Computed values

Compound	Symmetry	Case	Theory	Static frequency of the lowest Γ-point optical phonon at 300 K from SCPH with a machine-learned potential [cm-1]
tetragonal TiVAs (titanium vanadium arsenide)	I4/mmm	temperature: 300	PET-MAD, anharmonic (SCPH), static frequency at 300 K, on a structure that the potential relaxed and DFT didn't	128
monoclinic NaAg2BiCl6 (sodium silver bismuth chloride)	C2/m	temperature: 300	PET-OMAD, anharmonic (SCPH), static frequency at 300 K (on a structure that the potential relaxed and DFT didn't)	32